InGa4AlP6 [Pmm2] was studied in GFN1-xTB (tight binding), where its G_VRH equals 36.67 GPa, its isotropic Young's modulus in the Voigt–Reuss–Hill (VRH) scheme equals 93.95 GPa, its Poisson's ratio (Hill) equals 0.281, its H_V (empirical estimate) equals 5.537 GPa, its longitudinal wave velocity of the polycrystalline aggregate equals 5.706 km/s and its shear sound speed (polycrystalline) equals 3.148 km/s.
Within r2SCAN+rVV10, Fm-3m CaO(100) on Cmcm La3TaO7(100) is found to have a work of separation (WoS) of 0.875 J m-2, a shortest nearest-neighbour distance across the interface of 2.38 Å and an interface dipole potential of 1.23 eV.
PtZnSn [Pnma] was studied in DFT (r2SCAN), where its CIE 1976 lightness equals 85, its a* (CIELAB colour) equals 1, its b* value equals 22 and its metric chroma C*_ab equals 22.
Within r2SCAN+U, RbMn(CO3)2 [P-1] is found to have an E_above_hull of 0.0 meV atom⁻¹ and a density of 3.29 g/cm^3.
SrAu11Sn [C2/m] was studied in DFT (r2SCAN), where its plasma frequency ω_p equals 4.86 eV, its rms band velocity at the Fermi level equals 8.27 ×10⁵ m/s, its ρ_0 × λ equals 18.0 ×10⁻¹⁶ Ω m², its smallest intraband plasma frequency equals 4.33 eV, its maximum plasma frequency equals 5.32 eV and its resistivity scaling figure of merit ρλ for the best axis equals 15.2 ×10⁻¹⁶ Ω m².
Pd5Pt5Cu2 [C2/m] was studied in DFT (r2SCAN), where its volume per atom equals 15 Å^3/atom.
The (31-1) surface of Hf2Cr2C3 [C2/m] (Cr termination above Hf2C3) was studied in DFT (r2SCAN), where its half the trace of the surface stress tensor (tensile positive) equals 2.2 N/m.
Within r2SCAN shifted to the HSE06 gap, Zr2O3 [Pnma] is found to have a theoretical absorption edge offset above E_g of 0.61 eV, an optical absorption edge at 10 μm⁻¹ (direct transitions only) of 1.78 eV, a coefficient of direct absorption for 589 nm light of 41 per μm and a limiting efficiency of a 0.5-micrometre-thick solar cell based on the direct absorption spectrum of 15.0 %.
Within DFT (r2SCAN), Ca2PtZn6 [P-3m1] is found to have a theoretical band gap with SOC of 0.00 eV.
Within DFT (r2SCAN), the (100) surface of Y6Co2Ga [Immm] (Y termination above Y and Y2Co2Ga) is found to have a surface energy of 1.1 J m-2.
Within DFT (r2SCAN), Y2Zr4In3N3 [C2/c] is found to have a V_zz(Y) of 4.19 ×10²¹ V/m² and an Y quadrupolar asymmetry parameter η_Q of 0.20.
Within r2SCAN0, NaCa7(O2)8 [P1] (remark: the magnetic order is undecided) is found to have a largest site-resolved magnetic moment of 0.31 μB, a saturation magnetic polarisation J_s of 0.04 T and a FM stabilisation energy against the most favourable competing order of 0.0 meV per magnetic atom.